Computed values

With HSE06, we obtain for LaO<sub>4</sub>SrV (#63) (remark: doubtful: it includes the strain energy of another functional's geometry) a total energy with respect to the Cmmm structure of 12.59 meV atom⁻¹.